r2SCAN+U run on Mn2TiO4 (space group P4322) (remark: without scattering by spins) finished: lattice thermal conductivity along a at 300 K by the Boltzmann equation in r2SCAN+U = 6.95 W/(m K), lattice thermal conductivity along b at 300 K by the Boltzmann equation in r2SCAN+U = 6.95 W/(m K), lattice thermal conductivity along c at 300 K by the Boltzmann equation in r2SCAN+U = 7.30 W/(m K), lattice thermal conductivity in its best direction at 300 K by the Boltzmann equation in r2SCAN+U = 7.30 W/(m K), mean lattice thermal conductivity with one isotope of each element at 300 K by the Boltzmann equation in r2SCAN+U = 7.08 W/(m K)
HSE06 hybrid DFT run on Sc6O (space group P-31m), (0001)-plane biaxial strain: -3.6% finished: density of states within about 0.2 eV of the Fermi level = 0.911 states/eV per atom